[DFT (r2SCAN)] CuNiAl12 intermetallic (R-3, rhombohedral): unit-cell volume (hexagonal axes, Z = 3) = 628.3 Å³, volume per atom = 14.96 Å³